We ran r2SCAN+rVV10 on the Y(0001)/CaF2(110) interface (remark: this method failed a lab check: a work of adhesion's change between two substrates) and found that its reversible work per unit area to separate the interface into two free surfaces is 0.85 J/m², its adhesion work (no more than twice the surface energy of the metal) is 0.85 J/m² and its Young's contact angle is 107 degrees.
When P6/mmm NbAu2(10-10) on Pnma SnSe(100) is calculated with r2SCAN+rVV10 (remark: this method failed a lab check: work of separation), the work per unit area to separate the interface into two free surfaces is 2.24 J/m².
When the antifluorite Na2O(111)/cubic BAs(111)B interface, coincidence cell 2 is calculated with r2SCAN+rVV10, the work per unit area to separate the interface into two free surfaces is 1.70 J/m², the d_min (film–substrate) is 1.30 angstrom and the interface dipole Δ is -4.76 eV.
When the tetragonal VNi3(001)/tetragonal TiAl3(001) interface is calculated with r2SCAN+rVV10, the work per unit area to separate the interface into two free surfaces is 4.81 J/m², the d_min (film–substrate) is 2.34 angstrom and the contact potential Vc is 0.252 eV.
We ran r2SCAN+rVV10 on the orthorhombic BiVO4(010)/cubic BAs(110) interface and found that its work per unit area to separate the interface into two free surfaces is 1.16 J/m², its d_min (film–substrate) is 1.43 angstrom and its interface dipole Δ is -0.488 eV.
When the orthorhombic antiperovskite Ba3GeO(010)/trigonal Nd2O2S(01-11) interface is calculated with r2SCAN+rVV10, the work per unit area to separate the interface into two free surfaces is 0.61 J/m², the d_min (film–substrate) is 2.34 angstrom and the interface dipole Δ is -0.66 eV.
We ran r2SCAN+rVV10 on the cubic KCl(100)/hexagonal CaAgAs(10-10) interface and found that its work per unit area to separate the interface into two free surfaces is 0.503 J/m², its d_min (film–substrate) is 2.76 angstrom and its interface dipole Δ is -0.984 eV.
When the Rh(111)/polar orthorhombic hafnia-structured ZrO2(210) interface is calculated with r2SCAN+rVV10 (remark: this method failed a lab check: a work of adhesion's change between two substrates), the reversible work per unit area to separate the interface into two free surfaces is 1.38 J/m², the adhesion work (no more than twice the surface energy of the metal) is 1.38 J/m² and the Young's contact angle is 119 degrees.
When the orthorhombic IrGe(001)/ferroelectric orthorhombic HfO2(100) interface is calculated with r2SCAN+rVV10 (remark: this method failed a lab check: work of separation), the work per unit area to separate the interface into two free surfaces is 1.05 J/m².
We ran r2SCAN+rVV10 on the fcc Al(110)/orthorhombic ZrGeTe4(010) interface (remark: this method failed a lab check: work of separation) and found that its work per unit area to separate the interface into two free surfaces is 0.517 J/m².
We ran r2SCAN+rVV10 on Pm-3m NiAl(110) on C2/c V2Se9(110) (remark: this method failed a lab check: work of separation) and found that its work per unit area to separate the interface into two free surfaces is 1.14 J/m².
When P63/mmc Co(0001) on F-43m GaP(111)B is calculated with r2SCAN+rVV10 (remark: this method failed a lab check: work of separation), the work per unit area to separate the interface into two free surfaces is 2.90 J/m².
When the CsCl-type SmRh(110)/rhombohedral MoB2(10-14) interface is calculated with r2SCAN+rVV10, the work per unit area to separate the interface into two free surfaces is 3.12 J/m², the d_min (film–substrate) is 2.07 angstrom and the contact potential Vc is -1.35 eV.
We ran r2SCAN+rVV10 on the rhombohedral SrSn2As2(0001)/trigonal Co2AlSi2(01-11) interface and found that its work per unit area to separate the interface into two free surfaces is 1.12 J/m², its d_min (film–substrate) is 2.46 angstrom and its contact potential Vc is -0.938 eV.
When the Ag(111)/Ti-ended PbTiO3(100) interface is calculated with r2SCAN+rVV10 (remark: this method failed a lab check: a work of adhesion's change between two substrates), the reversible work per unit area to separate the interface into two free surfaces is 0.810 J/m², the adhesion work (no more than twice the surface energy of the metal) is 0.809 J/m² and the Young's contact angle is 110 degrees.
We ran r2SCAN+rVV10 on Ba(110) on W2C(111) (ζ-Fe2N structure) and found that its reversible work per unit area to separate the interface into two free surfaces is 2.18 J/m², its adhesion work (no more than twice the surface energy of the metal) is 0.80 J/m², its Young's contact angle is 0 degrees and its interfacial distance is 1.94 angstrom.